inverse perovskite InLa3N; r2SCAN; cell volume: 135.6 Å³; number of formula units Z: 1
Ga2Fe2YC in #123; HISS; volume of the unit cell (Z = 1): 79.03 Å³
alpha-MoO3; rVV10; unit-cell volume: 206.8 Å³; number of formula units Z: 4
CoPS in #31; PBEsol; unit-cell volume: 78.23 Å³; number of formula units Z: 2
CaLi2SiO4 in #121; r2SCAN; unit cell volume: 163.4 Å³; number of formula units Z: 2; volume per atom: 10.21 Å³
ReNb8 in #139; PBEsol; cell volume V: 307.6 Å³; number of formula units Z: 2; volume per atom: 17.09 Å³
NpYSb2 in #123; PET-OMat-S (machine-learned potential); conventional cell volume: 121.2 Å³; number of formula units Z: 1
Ga2Pd6Ni in #69; r2SCAN; unit cell volume: 511.6 Å³; number of atoms in the cell: 36
C6H22N4OS3Sn in #2; r²SCAN+rVV10; unit cell volume: 703.7 Å³; number of formula units Z: 2
ordered In0.6Al0.4P0.4As0.6 in #160; LDA; volume of the conventional unit cell (hexagonal axes, 30 atoms): 730.7 Å³; volume per atom: 24.36 Å³
phenacite-type Ge3N4; PET-OMAD-S (machine-learned potential); unit cell volume (Z = 2): 173.2 Å³
Th2MgO2Te3 in #139; r²SCAN+rVV10; volume of the conventional unit cell (Z = 2): 384.8 Å³; volume per atom: 24.05 Å³
LaTiNi2Ge2 in P-3m1; PBEsol; unit cell volume: 101.5 Å³; number of atoms in the cell: 6
LaTc2Ga2C in P4/mmm; r2SCAN; unit cell volume (Z = 1): 98.34 Å³
Hg2PdRb2Cl8 in #12; WC (remark: doubtful: it relaxed to a cell whose proportions differ from the given one's by over 8%); cell volume (26 atoms): 654.5 Å³
Tl2TeSe4 in #12; r²SCAN+rVV10; cell volume V: 407.8 Å³; number of atoms in the cell: 14